DFT results

According to r2SCAN with independent particles and HSE06's gap, where absorption reaches 1 per μm, CaSn(BO3)2 (space group R-3) (gap: HSE06, wavelength: 589, thickness: 500) (remark: by direct transitions alone, 0.38 eV above the indirect gap) has a photon energy at which absorption reaches 1 per μm of 6.26 eV.

At the r2SCAN with independent particles and HSE06's gap, where absorption reaches 1 per μm level, ZrHfO2Se2 (space group P2_1, no. 4) (remark: by direct transitions alone, 0.69 eV above the indirect gap) shows a photon energy at which absorption reaches 1 per μm of 3.72 eV.

According to r2SCAN with independent particles and HSE06's gap, where absorption reaches 1 per μm, Ca2SnO4 (space group Pbam) (gap: HSE06, wavelength: 589, thickness: 500) (remark: by direct transitions alone, 0.18 eV above the indirect gap) has a photon energy at which absorption reaches 1 per μm of 4.68 eV.

According to an independent-particle absorption spectrum (r2SCAN, shifted to HSE06's gap), K3Cu3As2 (space group R-3m) has a photon energy at which absorption reaches 1 per μm of 2.06 eV, an electronic permittivity by independent particles of 6.97, a spread of the onset of absorption between polarisations of 0.71 eV and a calculated height of the onset of absorption above the band gap of 0.01 eV.

According to r2SCAN with independent particles and r2SCAN's gap, where absorption reaches 1 per μm, Ba2SiH6 (space group P3m1, no. 156) (remark: by direct transitions alone, 1.10 eV above the indirect gap) has a photon energy at which absorption reaches 1 per μm of 2.79 eV.

At the r2SCAN with independent particles and r2SCAN's gap, where absorption reaches 1 per μm level, InBaGeH (space group P3m1, no. 156) shows a photon energy at which absorption reaches 1 per μm of 0.62 eV.

At the r2SCAN+rVV10 with independent particles and HSE06's gap, where absorption reaches 1 per μm level, Ta3Li11O9F4 (space group Cm, no. 8) (remark: 0.42 eV above the gap) shows a photon energy at which absorption reaches 1 per μm of 3.30 eV.

At the r2SCAN+rVV10 with independent particles and HSE06's gap, where absorption reaches 1 per μm level, TiNBr (titanium nitride bromide) (space group Pca2_1, no. 29) (gap: HSE06, wavelength: 589, thickness: 500) (remark: by direct transitions alone, 0.24 eV above the indirect gap) shows a photon energy at which absorption reaches 1 per μm of 3.01 eV.

At the r2SCAN+rVV10 with independent particles and HSE06's gap, where absorption reaches 1 per μm level, Cs2LiAlCl6 (space group Fm-3m) (gap: HSE06, wavelength: 589, thickness: 500) shows a photon energy at which absorption reaches 1 per μm of 5.73 eV.

According to r2SCAN+rVV10 with independent particles and HSE06's gap, where absorption reaches 1 per μm, SnF3 (space group Fm-3m, no. 225) (remark: by direct transitions alone, 0.56 eV above the indirect gap) has a photon energy at which absorption reaches 1 per μm of 4.62 eV.

At the r2SCAN with independent particles and HSE06's gap, where absorption reaches 1 per μm level, K3P4F3 (space group P2/m, no. 10) (gap: HSE06, wavelength: 589, thickness: 500) (remark: by direct transitions alone, 0.18 eV above the indirect gap) shows a photon energy at which absorption reaches 1 per μm of 1.74 eV.

According to r2SCAN+rVV10 with independent particles and HSE06's gap, where absorption reaches 1 per μm, LiNaRb2Te2 (space group P-4m2, no. 115) (gap: HSE06, wavelength: 589, thickness: 500) (remark: by direct transitions alone, 0.07 eV above the indirect gap) has a photon energy at which absorption reaches 1 per μm of 3.07 eV.

At the r2SCAN+rVV10 with independent particles and HSE06's gap, where absorption reaches 1 per μm level, Pb2O(CO3) (dilead oxide carbonate) (space group P2_12_12_1, no. 19) (gap: HSE06, wavelength: 589, thickness: 500) (remark: by direct transitions alone, 0.13 eV above the indirect gap) shows a photon energy at which absorption reaches 1 per μm of 4.60 eV.

According to r2SCAN+rVV10 with independent particles and HSE06's gap, where absorption reaches 1 per μm, LiSbO2 (space group C2/c, no. 15) (remark: by direct transitions alone, 0.32 eV above the indirect gap) has a photon energy at which absorption reaches 1 per μm of 3.17 eV.

At the r2SCAN+rVV10 with independent particles and HSE06's gap, where absorption reaches 1 per μm level, K2PdBr6 (potassium hexabromopalladate) (space group Fm-3m, no. 225) (gap: HSE06, wavelength: 589, thickness: 500) (remark: by direct transitions alone, 0.65 eV above the indirect gap) shows a photon energy at which absorption reaches 1 per μm of 1.84 eV.

At the an independent-particle absorption spectrum (r2SCAN, shifted to HSE06's gap) level, HgCl2 (mercury dichloride) (space group Pnma, no. 62) shows a photon energy at which absorption reaches 1 per μm of 4.56 eV, an electronic permittivity by independent particles of 3.73, a Abbe number of 27.4 and a calculated height of the onset of absorption above the band gap of 0.45 eV.

According to an independent-particle absorption spectrum (r2SCAN+rVV10, shifted to HSE06's gap), Na3BN2 (space group P4_2/mnm, no. 136) (remark: by direct transitions alone, 0.68 eV above the indirect gap) has a photon energy at which absorption reaches 1 per μm of 3.36 eV.